Simulation summary

Ti3Ir2Pd (P4/mmm) by r2SCAN → magnetic polarization J 0.18 T, spin polarisation at the Fermi level 27 %
rhombohedral CsCeZn₂Br₈ (#148) by r2SCAN+U → magnetic polarization J 0.028 T
cubic MoMnCo₂ (#225) by r2SCAN → magnetic polarization J 1.55 T, spin polarisation at the Fermi level 28 %
monoclinic CsK₂PdF₆ (#14) by r2SCAN → magnetic polarization J 0.061 T
orthorhombic YCoZn (#38) by r2SCAN → magnetic polarization J 0.020 T, spin polarisation at the Fermi level -18 %
Ag3P2S8 (P-3m1) by r2SCAN+rVV10 → magnetic polarization J 0.10 T, spin polarisation at the Fermi level -9 %
tetragonal Mn₃Pd₁₂Ge (#123) by r2SCAN → magnetic polarization J 0.73 T, spin polarisation at the Fermi level -27 %
monoclinic Ba₅Ni (#8) by r2SCAN → magnetic polarization J 0.00 T, spin polarisation at the Fermi level 1 %
cubic Y₁₂Co₆Cu (#204) by r2SCAN → magnetic polarization J 0.066 T, spin polarisation at the Fermi level 1 %
tetragonal VNi₈ (#139) by r2SCAN → magnetic polarization J 0.35 T, spin polarisation at the Fermi level -64 %
orthorhombic V₃PtB₄ (#47) by r2SCAN → magnetic polarization J 0.21 T, spin polarisation at the Fermi level 11 %
Ti2MnRu (P4/mmm) by r2SCAN → magnetic polarization J 0.14 T, spin polarisation at the Fermi level -69 %